With r2SCAN+U, we obtain for Li3FeV(P2O7)2 [P1] a distance to the next valence band of its spin of 2.07 eV and a distance to the valence top of the other spin of 0.50 eV. Calculations on Lu2BiAsO8 [C2] (+2.4% biaxial strain in the (001) plane) with r2SCAN+rVV10 (remark: doubtful: the cells may differ in a second way, such as a distortion that only some of them made, so their differences needn't come from the stated change) yield an energy relative to the unstrained cell of 6.726 meV/atom and a mean in-plane stress, positive in tension of 4.649 GPa.